Simulation summary

Ge2Si7Sn3 [P3m1] was studied in GFN1-xTB (tight binding), where its unit cell volume equals 296.0 Å³ and its number of formula units Z equals 1.

Within r2SCAN+D3(BJ), zinc selenide is found to have a unit cell volume of 177.9 Å³ and a number of atoms in the cell of 8.